r²SCAN+rVV10 shifted to the HSE06 gap run on CdNaFrS2 in I-4m2, #119 finished: n(0) = 2.12, ion-clamped dielectric constant = 4.48, RI at 589 nm = 2.24, long-wavelength Δn = 0.043, birefringence value (Δn) at λ = 589 nm = 0.043, photon energy at which the direct absorption coefficient reaches 1 μm⁻¹ = 2.68 eV
r²SCAN+rVV10 shifted to the HSE06 gap run on LiSrGdTe3 in Cmcm finished: n(0) = 2.68, ion-clamped dielectric constant = 7.16, RI at 589 nm = 3.08, long-wavelength Δn = 0.081, birefringence value (Δn) at λ = 589 nm = 0.228, photon energy at which the direct absorption coefficient reaches 1 μm⁻¹ = 2.23 eV
r²SCAN+rVV10 shifted to the HSE06 gap run on GaYTl2Cl6 in R-3, #148 finished: n(0) = 1.95, ion-clamped dielectric constant = 3.80, RI at 589 nm = 2.01, long-wavelength Δn = 0.043, birefringence value (Δn) at λ = 589 nm = 0.045, reciprocal dispersive power = 22
r²SCAN+rVV10 shifted to the HSE06 gap run on C15H12N2OS in P-1, #2 finished: n(0) = 2.03, ion-clamped dielectric constant = 4.12, RI at 589 nm = 2.29, long-wavelength Δn = 0.807, birefringence value (Δn) at λ = 589 nm = 1.283, photon energy at which the direct absorption coefficient reaches 1 μm⁻¹ = 2.74 eV
r²SCAN shifted to the HSE06 gap run on CuBiF6 in Fm-3m, #225 finished: n(0) = 2.26, ion-clamped dielectric constant = 5.09, RI at 589 nm = 3.01, photon energy at which the direct absorption coefficient reaches 1 μm⁻¹ = 1.72 eV, computed energy difference ΔE (absorption onset minus band gap) = 0.01 eV, photon energy at which the direct absorption coefficient reaches 10 μm⁻¹ = 1.83 eV
r²SCAN+U+rVV10 shifted to the HSE06 gap run on PuMnCl5 in C2/c, #15 finished: n(0) = 1.69, ion-clamped dielectric constant = 2.87, RI at 589 nm = 1.72, long-wavelength Δn = 0.035, birefringence value (Δn) at λ = 589 nm = 0.043, reciprocal dispersive power = 38
r²SCAN+rVV10 shifted to the HSE06 gap run on CuRb2Cl3 in Pnma, #62 finished: n(0) = 1.67, ion-clamped dielectric constant = 2.80, RI at 589 nm = 1.70, long-wavelength Δn = 0.025, birefringence value (Δn) at λ = 589 nm = 0.032, reciprocal dispersive power = 39
r²SCAN shifted to the HSE06 gap run on AlLiKRbF6 in R-3m, #166 finished: n(0) = 1.42, ion-clamped dielectric constant = 2.01, RI at 589 nm = 1.42, long-wavelength Δn = 0.002, birefringence value (Δn) at λ = 589 nm = 0.002, reciprocal dispersive power = 130